Computed values

Cr2SnF8 in No. 2 by r2SCAN meta-GGA → E_f -2.90 eV/atom